Simulation summary

CsPrCuTe3 (space group Cmcm) / r2SCAN, for the best-conducting or the mean polarisation / energy of the lowest plasmon for the best-conducting or the mean polarisation 1.44 eV
CdZnO2 (space group P3m1, #156), T/K = 300 / r²SCAN / frequency below which heat is carried (50%) 61 cm-1 / frequency below which heat is carried (90%) 137 cm-1
GaP(110)/AgAuF4(110) heterojunction / r2SCAN+rVV10 with HSE06 band edges / valence offset (film less substrate) 0.02 eV / conduction offset (film less substrate) -0.07 eV
junction between Ge and In0.5Al0.5As0.125P0.875 on Ge(110) / HSE06 + SOC / hole barrier from the first layer into the second 1.189 eV / calculated first layer's gap 0.716 eV / calculated second layer's gap 2.061 eV
BaLaAuS3 (space group Pnma) / r2SCAN + SOC / valence spin splitting 0.00 meV / valence spin splitting coefficient α 0.00 eV Å / conduction spin splitting 0.00 meV / conduction spin splitting coefficient α 0.00 eV Å
luzonite-type In3GaAs4 (space group P-43m, #215), missing indium atom, at the allowed chemical potentials that minimize its formation energy / r2SCAN+rVV10 with HSE06 band edges (remark: further charges may be stable) / formation energy with Fermi level in mid gap 2.37 eV
TlEuI3 (space group Cmcm) / r2SCAN+rVV10 / energy of formation -1.41 eV/atom
Bi4Te3Se3 (space group Cm, #8), T/K = 300 / r2SCAN+rVV10 / lattice thermal conductivity within one 100 nm grain (a) 0.34 W/(m K) / lattice thermal conductivity within one 100 nm grain (b) 1.5 W/(m K) / lattice thermal conductivity within one 100 nm grain (c) 1.3 W/(m K)